Simulation summary

Formula	Symmetry	Theory	Remark	Result
RuPbO$_{3}$	Pm$\bar{3}$m, no. 221	r²SCAN	-	unit cell volume (5 atoms) 62.10 Å³
SrHN	I4mm	optB88-vdW	-	cell volume (6 atoms) 87.29 Å³
ordered Sn$_{0.5}$Ge$_{0.5}$Te	R3m, no. 160	r²SCAN+rVV10	-	volume of the unit cell (hexagonal axes, 48 atoms) 1420 Å³; volume per atom 29.58 Å³
TaN	I41md	GGA-PBE	-	cell volume (Z = 4) 87.41 Å³
Ca$_{2}$Sr$_{2}$SiGe	Imma, no. 74	CHGNet 0.3.0+D3(BJ) (machine-learned potential)	doubtful: it relaxed to a cell whose proportions differ from the given one's by over 8%	cell volume 727.0 Å³; number of formula units Z 4
Ba$_{3}$NF$_{3}$	Pm$\bar{3}$m, no. 221	r²SCAN	-	unit-cell volume 168.2 Å³; number of atoms in the cell 7
ordered Si$_{1.25}$Ge$_{1.75}$P$_{4}$	P1, no. 1	r²SCAN	-	unit cell volume 592.6 Å³; number of atoms in the cell 28; volume per atom 21.17 Å³
ThCs$_{2}$Cl$_{4}$F$_{2}$	C2/m, no. 12	r²SCAN+rVV10	-	conventional cell volume (18 atoms) 535.0 Å³